DFT results

r²SCAN run on GdRuO4 (Pca21) finished: volume of the conventional unit cell = 314.6 Å³, number of atoms in the cell = 24
MACE-MPA-0 (machine-learned potential) run on Hf2GaN (R3m) finished: unit-cell volume (hexagonal axes) = 187.2 Å³, number of formula units Z = 3, volume per atom = 15.60 Å³